BaHgPaCl6 (space group P-31c)
functional: r2SCAN+rVV10
average net Bader charge per Ba atom: 1.65 e
average net Bader charge per Hg atom: 0.03 e
average net Bader charge per Pa atom: 2.49 e
average net Bader charge per Cl atom: -0.69 e

ZrPd₄Sn (space group Cmmm)
functional: DFT (r2SCAN)
average net Bader charge per Zr atom: 1.75 e
average net Bader charge per Pd atom: -0.59 e
average net Bader charge per Sn atom: 0.60 e